DFT results

DFT-r2SCAN run on Ni4IrPt4 (space group I4/mmm) finished: Ir–Pt nearest-neighbor distance = 2.61 angstrom, closest Ni–Ni contact distance = 2.61 angstrom
r²SCAN+rVV10 shifted to the HSE06 gap run on C15H12Cl2N2 (space group P-1) finished: zero-frequency electronic refractive index = 1.80, electronic part of the relative permittivity (ε_el) = 3.22, n(589 nm) = 1.84, Δn(λ → ∞) = 0.107, optical anisotropy Δn (589 nm) = 0.118, Abbe number (ν_d) = 24